| crystal | symmetry | theory | longitudinal speed of sound in a polycrystal [km/s] | transverse speed of sound in a polycrystal [km/s] | elastic Debye temperature [K] |
|---|---|---|---|---|---|
| monoclinic Sr2Ga3Al | Cm, #8 | DFT-PBEsol | 4.428 | 2.726 | 314.7 |